Simulation summary

Ti2Ge (P-62m, #189) was studied in r2SCAN+SOC, where its average volume per atom equals 16.2 A^3/atom.

VGe2 (I4/mmm) was studied in RPA@r2SCAN, where its formation energy equals -0.12 eV/atom.

ZrCo6Ge6 (Immm, #71) was studied in r2SCAN, where its Co–Ge nearest-neighbor distance equals 2.38 angstrom, its NN Ge–Ge separation equals 2.44 angstrom and its Zr–Ge nearest-neighbor distance equals 2.62 angstrom.

Within HSE06, KLaCu2B2S6 (P1, #1) is found to have a calculated Eg of 2.98 eV.